Simulation summary

According to r2SCAN+U, Ni2V2O7 (space group C2/m) has a CV at 50 K of 31 J/(mol K), a CV at 100 K of 89 J/(mol K), a CV at 200 K of 165 J/(mol K), a CV at 298 K of 205 J/(mol K), a CV at 600 K of 251 J/(mol K) and a CV at 1000 K of 265 J/(mol K).